crystal  symmetry  system  theory  remark  γ_surf [J/m²]
L21 ScCu2Al  -  (110) slab, d_slab = 6.5 Å  MACE-MPA-0 (machine-learned potential)  -  1.40
Ca3In2O6  Pmc21  (110) surface  r²SCAN  -  1.41
CaGdO2  R-3m, rhombohedral  (10-14) slab  r²SCAN  -  0.78
Mg19SbC2ON7S2  P63/mmc, hexagonal  (0001) slab  r²SCAN  -  1.04
Pd2AuCu3  P4/mmm, tetragonal  (110) slab, d_slab = 8.6 Å  r²SCAN  -  1.45
Ti2Nb3Mo4  P-3m1, trigonal  (02-23) slab  r²SCAN  -  2.76
TiPdPb  I-4c2, tetragonal  (310) slab  r²SCAN  perhaps lowered by a distortion  1.12
Zr4FeCu3  P4/mmm  (110) surface, 11.3 Å film  PET-OMat-S (machine-learned potential)  -  1.47
Zn4B6O12Se  I-43m, cubic  (100) slab, terminated by a half layer of B, with 2 Zn beneath  r²SCAN  -  1.69
Be2PoTe  Pna21, orthorhombic  (210) slab  r2SCAN+rVV10  -  0.48
divanadium phosphide  Pnma, orthorhombic  (210) slab, P-terminated, with V beneath  r²SCAN  -  1.87
ordered Ge0.125Si0.875  P-43m, cubic  (100) slab  r²SCAN  may be polar  1.41